## alpha-tungstic oxide in P4/ncc
rev-vdW-DF2 results
unit-cell volume: 217.5 Å³
number of formula units Z: 4
volume per atom: 13.59 Å³

## ZrTiMo2N4 in Pmmm
PBEsol results
cell volume: 81.42 Å³
number of formula units Z: 1
volume per atom: 10.18 Å³

## Cs2MgGeSe4 in C2
PBE results
cell volume: 601.6 Å³
number of formula units Z: 2

## Co3Rh in P-6m2
PET-OMat-S (machine-learned potential) results
unit cell volume (4 atoms): 47.38 Å³
volume per atom: 11.84 Å³

## SrMgAgSi2 in I-4m2
PBEsol results
cell volume V: 204.4 Å³
number of atoms in the cell: 10

## Mn5Ga2C3 in R-3m
MACE-MPA-0 (machine-learned potential) results
unit cell volume (hexagonal axes): 311.0 Å³
number of atoms in the cell: 30

## AgAlSnS4 in I-4
SCAN+rVV10 results
unit cell volume (Z = 2): 328.7 Å³
volume per atom: 23.48 Å³

## PdPt7Si4 in I-42m
WC results
volume of the conventional unit cell: 370.2 Å³
number of atoms in the cell: 24
volume per atom: 15.42 Å³

## LaHfGe in Fmmm
MACE-MPA-0 (machine-learned potential) results
unit cell volume (Z = 8): 607.6 Å³

## CsO4Br in I41/amd
r2SCAN results
cell volume V: 485.8 Å³
number of atoms in the cell: 24

## MgTe3 in P-421m
PET-OMat-S (machine-learned potential) results
unit cell volume (8 atoms): 283.9 Å³

## Ru2NbCN2 in Pm
MACE-MPA-0 (machine-learned potential) results
unit cell volume: 65.11 Å³
number of atoms in the cell: 6